## nickel disilicide [Fm-3m]
phonons alone in r2SCAN, at 300 K results
mean free path of electrons at 300 K: 14.0 nm